First-principles data

18H-silicon carbide by PET-OMAD-S+D3(BJ) (machine-learned potential) → cell volume 366.0 Å³, number of formula units Z 18
Y4Co19Ir (Immm) by DFT-r2SCAN → cell volume 674.4 Å³, number of atoms in the cell 48
PtGeI6 (R3) by rev-vdW-DF2 → cell volume (hexagonal axes) 848.9 Å³, number of atoms in the cell 24
Cs2CuAuCl6 (I4/mmm) by DFT-HSE06 → cell volume 611.3 Å³, number of atoms in the cell 20